DFT results

At the HSE06@PBE level, CuAu-ordered AlAs2Ga shows a calculated minimum direct band gap of 1.826 eV.
At the DFT-r2SCAN level, C2GaMgMn4 [P-6m2] shows a number of 3d electrons per manganese atom in filled states of 5.6, a band center ε_3d − EF of occupied Mn states of -2.89 eV, a number of 4s electrons per gallium atom in filled states of 1.2, a band center ε_4s − EF of occupied Ga states of -6.81 eV, a number of 4p electrons per gallium atom in filled states of 2.4 and a band center ε_4p − EF of occupied Ga states of -3.83 eV.
According to DFT-HSE06, Ag2SiSnTe4 [Ama2] (remark: doubtful: it includes the strain energy of another functional's geometry) has a total energy with respect to the Fmm2-ordered phase of 83.58 meV atom⁻¹.
At the DFT-r2SCAN level, Sb4B3N3 [P321] shows a net magnetic moment μ of 0.0 μ_B/atom.
At the r2SCAN+rVV10 level, AgBa2 [I4/mmm] shows an E_form of -0.2 eV/atom.
At the DFT-r2SCAN level, AlCuO8W2 [P2/c] shows a magnitude of the Al quadrupole coupling constant of 3.88 MHz, a highest-frequency Al NQR line of 1.11 MHz, a principal EFG component Vzz at the W site of 13.9 ×10²¹ V/m² and a tungsten electric field gradient (EFG) asymmetry parameter of 0.47.
According to DFT-r2SCAN, 6H-Ba3Cr2MoO9 has a largest atom-resolved magnetic moment of 2.22 μ_B, a Js of 0.00 T and an E(lowest non-FM order) − E(FM) of -99 meV per magnetic atom.
At the DFT-r2SCAN level, AgPd2Y2 [P4/mbm] shows an absorption cross section per particle volume (C_abs/V) for a small sphere immersed in water, 400 to 700 nm of 24 μm²/μm³ and an absorption cross section per particle volume (C_abs/V) for a small sphere immersed in water, 700 to 1350 nm of 6.8 μm²/μm³.
At the DFT-r2SCAN level, Gd3O7Sb [Cmcm] shows a Néel temperature of 1.3 K, a mean-field transition temperature TMF of 7.8 K and a paramagnetic Curie–Weiss temperature of -17 K.
At the DFT-r2SCAN level, the (110) surface of Ag2CdGeO4 [I-4] (ending in half a plane of AgCd over O and O) shows a surface energy of 0.8 J/m2.
At the vdW-DF3-opt1 level, omega-phase Ti shows an electronic density of states near the Fermi level (within about 0.4 eV) of 1.145 states/eV per atom.
At the DFT-r2SCAN level, α-F3Ga shows a phonon free energy Fph(50 K) of 59 meV atom⁻¹, a phonon free energy Fph(100 K) of 57 meV atom⁻¹, a phonon free energy Fph(200 K) of 48 meV atom⁻¹, a phonon free energy Fph(298 K) of 30 meV atom⁻¹, a phonon free energy Fph(600 K) of -61 meV atom⁻¹ and a phonon free energy Fph(1000 K) of -239 meV atom⁻¹.
According to DFT-r2SCAN, Sr2MgIrO6 [I4/m] has a mean atomic volume of 12 Å³/atom.
At the DFT-r2SCAN level, a (010)-oriented surface of orthorhombic SbZn (Zn termination above Sb) shows an isotropic part of the surface stress tensor (positive for tension) of 0.0 N/m.
According to r2SCAN+DMFT at 600 K, LiNNi [P-6m2] (double counting: following, bands: r2scan, kelvin: 600) has a smaller of the magnetic-ion shares of the valence and conduction band edge states in DMFT, taken as 0 when no gap exists or a wide band sets it of 0.00 %.
At the DFT-r2SCAN level, HoPdZn [P-62m] shows a G of 26.8 GPa, a modulus of elasticity in tension of 73.7 GPa, a Poisson ratio of 0.38, a ρ_calc of 9.77 g/cc, a bulk modulus of elasticity of 99.8 GPa and an elastic anisotropy index Aᵁ of 0.33.